Calculated properties

When Au₂F₈Mg in P2₁/c, monoclinic (at 300 K) is calculated with DFT-r2SCAN, the wavenumber below which modes carry 50% of the heat in a polycrystal with 100 nm grains is 42 1/cm and the wavenumber below which modes carry 90% of the heat in a polycrystal with 100 nm grains is 195 1/cm.
We ran r2SCAN+rVV10 on CuRb₂Se₄Ta in Fddd, orthorhombic (at 300 K) and found that its wavenumber below which modes carry 50% of the heat in a polycrystal with 100 nm grains is 32 1/cm and its wavenumber below which modes carry 90% of the heat in a polycrystal with 100 nm grains is 83 1/cm.